First-principles data

orthorhombic CaRu$_2$SiC in Cmcm / r2SCAN meta-GGA / elastic tensor component C$_{11}$ 192 GPa / elastic tensor component C$_{12}$ 133 GPa / elastic tensor component C$_{13}$ 131 GPa / elastic tensor component C$_{22}$ 339 GPa / elastic tensor component C$_{23}$ 107 GPa / elastic tensor component C$_{33}$ 269 GPa
triclinic C$_{28}$H$_{16}$N$_4$O$_2$S$_2$ in P$\bar{1}$ / r2SCAN+rVV10 shifted to the HSE06 gap / calculated offset of the absorption onset above the band gap 0.03 eV / direct absorption edge (α = 10 μm⁻¹) 0.98 eV / ideal solar cell efficiency for a 0.5 μm thick absorber with direct absorption only 23.5 %
GaN, complex of oxygen at the nitrogen position and the nitrogen self-interstitial / r2SCAN meta-GGA / E$_{bind}$ (positive means attraction) for $\mathrm{O_{N}}^{1+}$ + $\mathrm{N_{i}}^{1-}$ -> ($\mathrm{O_{N}}$-$\mathrm{N_{i}}$)$^{0}$ 1.35 eV
rhombohedral BaNi$_6$Ga$_{12}$ in R$\bar{3}$m / r2SCAN meta-GGA / number of electrons in occupied 5p states per Ba atom 5.9 / occupied Ba 5p band center relative to the Fermi level -14.02 eV / number of electrons in occupied 3d states per Ni atom 8.9 / occupied Ni 3d band center relative to the Fermi level -2.46 eV / number of electrons in occupied 4s states per Ga atom 1.1 / occupied Ga 4s band center relative to the Fermi level -6.81 eV
cubic MgZn$_4$Al in F$\bar{4}$3m / r2SCAN meta-GGA / density of states at the Fermi level 0.33 per eV per atom
cubic Cr$_3$P in Pm$\bar{3}$n / r2SCAN meta-GGA / net magnetic moment μ 0.00 Bohr magnetons per atom
LuMoO4Cl in P-1 / PET-MAD-S 1.6 (machine-learned potential) (remark: without LO-TO splitting) / highest optical phonon frequency at Γ 932 cm⁻¹
cubic Mg$_{16}$TiAl$_{12}$ in I$\bar{4}$3m, without spin polarization / r2SCAN meta-GGA / calculated density 2.26 g cm⁻³ / cohesive energy 2.62 eV/atom / D(E$_F$) 0.436 per eV per atom
tetragonal K$_2$Mg$_2$PBi in P4mm / DFT-LDA / formation energy from the elements -0.61 eV/atom
orthorhombic ordered Mg$_{0.5}$Zn$_{0.5}$S in Pmn2$_1$ / r2SCAN meta-GGA (remark: signs depend on the cell's orientation) / piezoelectric stress coefficient e$_{15}$ 0.15 C/m² / piezoelectric stress coefficient e$_{24}$ 0.16 C/m² / piezoelectric stress coefficient e$_{31}$ 0.18 C/m² / piezoelectric stress coefficient e$_{32}$ 0.22 C/m² / piezoelectric stress coefficient e$_{33}$ -0.43 C/m²
C4H6O3S2 in P21/c / r2SCAN+rVV10 / E above hull 212 meV per atom / cohesive energy 4.40 eV/atom / calculated density 1.68 g cm⁻³
B-type Dy$_2$O$_3$, electrons / r2SCAN+SOC / Seebeck coefficient α for a doping density of 1e+18/cm³ at 300 K -503 μV K⁻¹ / Seebeck coefficient α for a doping density of 1e+19/cm³ at 300 K -308 μV K⁻¹ / Seebeck coefficient α for a doping density of 1e+20/cm³ at 300 K -133 μV K⁻¹ / Seebeck coefficient α for a doping density of 1e+21/cm³ at 300 K -47 μV K⁻¹
hexagonal MnFeAs in P$\bar{6}$2m / r2SCAN meta-GGA / modulus of elasticity in shear 48 GPa / Young's modulus 120 GPa
Sc$_x$Y$_{1-x}$S (x = 0.233) in Fm$\bar{3}$m, random alloy / r2SCAN meta-GGA / energy of mixing 16.0 meV per atom / regular-solution interaction parameter 0.178 eV per shared site / calculated density 4.52 g cm⁻³ / unit-cell volume increase over the Vegard value 0.4 %
hexagonal BaIrAl$_9$ in P6$_3$/mmc / r2SCAN meta-GGA / modulus of elasticity in shear 39.4 GPa / Young's modulus 101 GPa / Poisson's ratio 0.29 / calculated density 4.56 g cm⁻³ / bulk modulus 76.2 GPa / universal anisotropy index (5G_V/G$_R$ + K$_V$/K$_R$ − 6) 1.1
tetragonal Ba$_{10}$Sb$_4$O$_3$ in I4/mmm / r2SCAN+rVV10 / shortest Ba–O distance 2.67 Å / shortest Ba–Sb distance 3.49 Å